* Cu4BaSe3 (space group Cmcm): r2SCAN d_max from Cu to its first coordination shell 2.911 Å